* NaCu2P (Cmcm): DFT-PBEsol cell volume V (Z = 4) 250.4 Å³, volume per atom 15.65 Å³
* GaI (No. 63): r²SCAN+rVV10 volume of the conventional unit cell 251.2 Å³, number of formula units Z 4
* ordered Ba0.5Sr0.5NbO3 (No. 123): MACE-MPA-0 (machine-learned potential) cell volume V 139.3 Å³, number of atoms in the cell 10, volume per atom 13.93 Å³
* KO8P2Sb (No. 148): DFT (r2SCAN) unit cell volume (hexagonal axes, Z = 3) 503.6 Å³
* Cu4O (No. 28): DFT (r2SCAN) cell volume (Z = 16) 966.4 Å³
* C2HfMoW (No. 160): SevenNet-0 (machine-learned potential) cell volume V (hexagonal axes, Z = 3) 192.2 Å³
* Ba2ZnV2O8 (P21/c): r²SCAN+D3 unit cell volume 779.5 Å³, number of atoms in the cell 52
* ordered Na0.5Li0.5O (No. 67): DFT (r2SCAN) unit cell volume 169.4 Å³, number of atoms in the cell 16, volume per atom 10.59 Å³
* CoCs2F5 (No. 123): hybrid DFT (HSE06) unit cell volume 176.8 Å³, number of formula units Z 1
* AgPtSr6 (No. 38): DFT (r2SCAN) cell volume V 650.3 Å³, number of formula units Z 2
* Hf2MnTi3 (No. 166): DFT-PBEsol conventional cell volume (hexagonal axes, 18 atoms) 302.6 Å³
* Li3PaHf2Se6 (C2/m): DFT (r2SCAN) unit cell volume 506.6 Å³, number of atoms in the cell 24
* C20H8Se2 (No. 14): rVV10 unit cell volume 649.2 Å³, number of atoms in the cell 60
* C2GaMgP2 (No. 25): DFT-PBEsol unit-cell volume 102.2 Å³, number of atoms in the cell 6, volume per atom 17.03 Å³
* ErHoNa2S4 (No. 10): DFT (r2SCAN) unit cell volume (8 atoms) 177.8 Å³, volume per atom 22.22 Å³
* Lu2O6W (No. 13): DFT (r2SCAN) unit-cell volume (Z = 4) 429.1 Å³
* MgNSn3 (No. 221): DFT (r2SCAN) unit cell volume 108.8 Å³, number of atoms in the cell 5, volume per atom 21.76 Å³
* C5CrMoSi3 (No. 160): DFT (r2SCAN) volume of the unit cell (hexagonal axes, Z = 3) 332.4 Å³
* CsRbH2 (R-3m): r²SCAN+rVV10 cell volume (hexagonal axes) 343.4 Å³, number of formula units Z 3
* Ga2Li2O16TeW3 (No. 3): DFT (r2SCAN) unit cell volume 253.9 Å³, number of atoms in the cell 24, volume per atom 10.58 Å³
* GeH3K (No. 160): r²SCAN+rVV10 unit-cell volume (hexagonal axes, 15 atoms) 270.6 Å³
* In2WO3 (P-1): DFT (r2SCAN) cell volume V (Z = 12) 1169 Å³
* O6PbSnSrTi (No. 160): DFT-PBE unit cell volume (hexagonal axes) 396.1 Å³, number of formula units Z 3, volume per atom 13.20 Å³
* Na2CdZn3AlGaSe8 (P1): DFT-PBEsol unit-cell volume 402.7 Å³, number of atoms in the cell 16
* C15H15BrN4 (No. 11): r²SCAN+rVV10 unit cell volume 688.1 Å³, number of formula units Z 2
* Mg3ZnS3Te (R3m): hybrid DFT (HSE06) volume of the unit cell (hexagonal axes) 584.6 Å³, number of formula units Z 3
* AgScO2 (I41/amd): vdW-DF cell volume 213.6 Å³, number of formula units Z 4
* YMnRu (Imma): DFT (r2SCAN) volume of the unit cell (Z = 4) 216.8 Å³, volume per atom 18.07 Å³
* Sb2Sn2Te5 (No. 164): DFT (LDA) unit-cell volume (9 atoms) 276.8 Å³
* Be2N3P (No. 9): DFT (r2SCAN) volume of the unit cell 186.7 Å³, number of atoms in the cell 24
* zinc-blende AlN: DFT (r2SCAN) unit-cell volume 83.44 Å³, number of formula units Z 4
* Fr3KBrCl3 (Amm2): mBEEF unit cell volume 706.7 Å³, number of formula units Z 2